According to r²SCAN+U, monoclinic CrF2 (chromium(II) fluoride) (space group P2_1/c) has an average net Bader charge per Cr atom of 1.60 e and an average net Bader charge per F atom of -0.80 e.
According to r2SCAN meta-GGA, Cs3Rh2H9 (space group P63/mmc) has an average net Bader charge per Cs atom of 0.82 e, an average net Bader charge per Rh atom of 0.19 e and an average net Bader charge per H atom of -0.32 e.
According to r2SCAN meta-GGA, tetragonal SrScB12 (space group P4/mmm) has an average net Bader charge per Sr atom of 1.52 e, an average net Bader charge per Sc atom of 1.79 e and an average net Bader charge per B atom of -0.28 e.
At the r²SCAN+rVV10 level, monoclinic SbAs2 (space group C2/m) shows an average net Bader charge per Sb atom of 0.18 e and an average net Bader charge per As atom of -0.09 e.
According to r²SCAN+rVV10, tetragonal MnGaAlSe4 (space group I-4) has an average net Bader charge per Mn atom of 1.13 e, an average net Bader charge per Ga atom of 1.08 e, an average net Bader charge per Al atom of 2.22 e and an average net Bader charge per Se atom of -1.11 e.
According to r²SCAN+U, monoclinic CrSbO4 (chromium antimonate) (space group P2_1/c) has an average net Bader charge per Cr atom of 1.94 e, an average net Bader charge per Sb atom of 3.11 e and an average net Bader charge per O atom of -1.26 e.
According to r2SCAN meta-GGA, tetragonal Sc5Mg2Co2Pd (space group P4/mbm) has an average net Bader charge per Sc atom of 1.31 e, an average net Bader charge per Mg atom of 0.64 e, an average net Bader charge per Co atom of -2.86 e and an average net Bader charge per Pd atom of -2.12 e.
At the r²SCAN+U level, tetragonal K2NaMnF6 (space group I4/mmm) shows an average net Bader charge per K atom of 0.90 e, an average net Bader charge per Na atom of 0.90 e, an average net Bader charge per Mn atom of 2.03 e and an average net Bader charge per F atom of -0.79 e.
At the r²SCAN+rVV10 level, rhombohedral SiAsPo3 (space group R-3) shows an average net Bader charge per Si atom of 0.31 e, an average net Bader charge per As atom of 0.06 e and an average net Bader charge per Po atom of -0.12 e.
At the r²SCAN+rVV10 level, hexagonal CsTmS2 (space group P6_3/mmc) shows an average net Bader charge per Cs atom of 0.78 e, an average net Bader charge per Tm atom of 1.99 e and an average net Bader charge per S atom of -1.38 e.
At the r2SCAN meta-GGA level, Ti6Co2Ni (space group Fmmm) shows an average net Bader charge per Co atom of -1.41 e and an average net Bader charge per Ni atom of -1.46 e.
At the r2SCAN meta-GGA level, BaMgZn3 (space group P42/mmc) shows an average net Bader charge per Ba atom of 1.16 e, an average net Bader charge per Mg atom of 1.27 e and an average net Bader charge per Zn atom of -0.81 e.
According to r2SCAN meta-GGA, rhombohedral Sc8GeTe4Se3 (space group R-3m) has an average net Bader charge per Sc atom of 1.56 e, an average net Bader charge per Ge atom of -2.13 e, an average net Bader charge per Te atom of -1.36 e and an average net Bader charge per Se atom of -1.63 e.
According to r2SCAN meta-GGA, tetragonal Cu2MgSbS4 (space group I-42m) has an average net Bader charge per Cu atom of 0.56 e, an average net Bader charge per Mg atom of 1.67 e, an average net Bader charge per Sb atom of 1.26 e and an average net Bader charge per S atom of -1.01 e.
According to r2SCAN meta-GGA, orthorhombic DyPdSn (space group Pnma) has an average net Bader charge per Dy atom of 1.61 e, an average net Bader charge per Pd atom of -1.19 e and an average net Bader charge per Sn atom of -0.41 e.
According to r2SCAN meta-GGA, Mg3Ag5 (space group P4/mmm) has an average net Bader charge per Mg atom of 1.56 e and an average net Bader charge per Ag atom of -0.94 e.
According to r2SCAN meta-GGA, orthorhombic LiP5 (space group Pna2_1) has an average net Bader charge per Li atom of 0.89 e and an average net Bader charge per P atom of -0.18 e.
According to r2SCAN meta-GGA, rhombohedral Li3Ir2Ga3 (space group R3m) has an average net Bader charge per Li atom of 0.85 e, an average net Bader charge per Ir atom of -1.68 e and an average net Bader charge per Ga atom of 0.27 e.
According to r²SCAN+U, 2H-silver ferrite (space group P6_3/mmc) has an average net Bader charge per Ag atom of 0.53 e, an average net Bader charge per Fe atom of 1.92 e and an average net Bader charge per O atom of -1.23 e.
According to r2SCAN meta-GGA, orthorhombic Ca3Zn3Al2 (space group Pnma) has an average net Bader charge per Ca atom of 1.34 e, an average net Bader charge per Zn atom of -1.46 e and an average net Bader charge per Al atom of 0.19 e.
At the r²SCAN+U level, tetragonal AgCuVO4 (space group I-4) shows an average net Bader charge per Ag atom of 0.73 e, an average net Bader charge per Cu atom of 1.23 e, an average net Bader charge per V atom of 2.26 e and an average net Bader charge per O atom of -1.05 e.
According to r2SCAN meta-GGA, hexagonal SrAuGe (space group P-6m2) has an average net Bader charge per Sr atom of 1.45 e, an average net Bader charge per Au atom of -1.04 e and an average net Bader charge per Ge atom of -0.42 e.
At the r²SCAN+rVV10 level, La4GaPS2 (space group P2/m) shows an average net Bader charge per La atom of 1.58 e, an average net Bader charge per Ga atom of -1.60 e, an average net Bader charge per P atom of -1.81 e and an average net Bader charge per S atom of -1.46 e.
At the r2SCAN meta-GGA level, tetragonal Zr2MnZn (space group P4/mmm) shows an average net Bader charge per Zr atom of 1.05 e, an average net Bader charge per Mn atom of -0.94 e and an average net Bader charge per Zn atom of -1.16 e.